{"compound": "tetragonal Fe5Ga7", "space_group": "I4mm", "method": "DFT-r2SCAN", "density of states within about 0.4 eV of the Fermi energy [states/eV per atom]": 0.509, "spin polarisation in the vicinity of the Fermi level [%]": -33.04, "highest spin magnetic moment among all atomic sites [μ_B]": 2.464}
{"compound": "rhombohedral Sc2Co3Al", "space_group": "R-3m", "system": "Si incorporated on the Al sublattice, sublattice concentration 1/4", "method": "v2-sregTM", "density of states within about 0.4 eV of the Fermi energy [states/eV per atom]": 1.132}
{"compound": "tetragonal Ti4ZnGa11", "space_group": "P4mm", "system": "Hf incorporated on the Ti sublattice (site 2 of 4), 25% Hf substitution", "method": "DFT-PBEsol", "density of states within about 0.4 eV of the Fermi energy [states/eV per atom]": 0.294}
{"compound": "cubic Cu3PS4 (copper thiophosphate)", "space_group": "P-43m", "system": "neutral S-on-P antisite defect, 32 atoms/cell", "method": "DFT (LDA)", "density of states within about 0.4 eV of the Fermi energy [states/eV per atom]": 0.366}
{"compound": "monoclinic La8RuIrPt2", "space_group": "P2/m", "system": "neutral La vacancy defect (next to 1 Ir and 2 Pt), 24 atoms/cell", "method": "DFT-HSE06", "density of states within about 0.4 eV of the Fermi energy [states/eV per atom]": 0.730}
{"compound": "CuAu-I-type platinum manganese", "method": "DFT (LDA)", "density of states within about 0.4 eV of the Fermi energy [states/eV per atom]": 0.800, "highest spin magnetic moment among all atomic sites [μ_B]": 2.994, "measured": "ordered moment 4.3 μB (tetragonal, for Mn, 290 K)"}
{"compound": "Zr3Ti6CN2", "space_group": "C2/m", "system": "+2.4% biaxial strain in the (001) plane", "method": "DFT (LDA)", "density of states within about 0.4 eV of the Fermi energy [states/eV per atom]": 0.737, "elastic strain energy [meV per atom]": 13.91, "average in-plane normal stress (+ tensile, − compressive) [GPa]": 6.379}
{"compound": "rhombohedral Y2CoNiO6", "space_group": "R-3", "system": "Zn incorporated on the Ni sublattice, sublattice concentration 1/4", "method": "DFT-PBEsol", "density of states within about 0.4 eV of the Fermi energy [states/eV per atom]": 0.498, "spin polarisation in the vicinity of the Fermi level [%]": -28.81, "total spin moment per cell [μ_B]": 5.909, "highest spin magnetic moment among all atomic sites [μ_B]": 0.720}
{"compound": "Zr8FeNiCo2", "space_group": "P4212", "system": "2 + 2 superlattice", "method": "DFT-PBEsol", "density of states within about 0.4 eV of the Fermi energy [states/eV per atom]": 1.196}
{"compound": "Ta6WIr5", "space_group": "Cmmm", "method": "DFT-r2SCAN", "density of states within about 0.4 eV of the Fermi energy [states/eV per atom]": 0.856}
{"compound": "tetragonal MnCo3Al2Ga2", "space_group": "P4mm", "system": "(2,2) superlattice", "method": "DFT (LDA)", "density of states within about 0.4 eV of the Fermi energy [states/eV per atom]": 0.589, "spin polarisation in the vicinity of the Fermi level [%]": -19.71, "highest spin magnetic moment among all atomic sites [μ_B]": 1.758, "E_MAE (easy axis > 0) [meV per atom]": 0.046, "magnetocrystalline anisotropy energy density (positive for an easy axis) [MJ/m³]": 0.649, "mL (most magnetic element) [μ_B]": 0.050}
{"compound": "Hf4AlC2Te", "space_group": "P-6m2", "system": "neutral Hf-on-Al antisite, 32-atom cell", "method": "DFT-HSE06", "density of states within about 0.4 eV of the Fermi energy [states/eV per atom]": 0.294}
{"compound": "hexagonal Sc7P3", "space_group": "P63mc", "system": "neutral Sc self-interstitial, 40 atoms/cell", "method": "WC", "density of states within about 0.4 eV of the Fermi energy [states/eV per atom]": 1.020}
{"compound": "trigonal Li2WF6", "space_group": "P312", "method": "OFR2", "remark": "doubtful: the average over energy may be far from the value at the Fermi level itself, and can even change the other way", "density of states within about 0.4 eV of the Fermi energy [states/eV per atom]": 0.860}
{"compound": "CoAlSi", "space_group": "F-43m", "system": "Cu substituting for Co, 1 in 8", "method": "DFT (LDA)", "density of states within about 0.4 eV of the Fermi energy [states/eV per atom]": 0.564}
{"compound": "monoclinic NbMoIr2Co4", "space_group": "C2", "system": "(2,2) superlattice", "method": "BEEF-vdW", "density of states within about 0.4 eV of the Fermi energy [states/eV per atom]": 0.858, "spin polarisation in the vicinity of the Fermi level [%]": -12.61, "highest spin magnetic moment among all atomic sites [μ_B]": 0.903}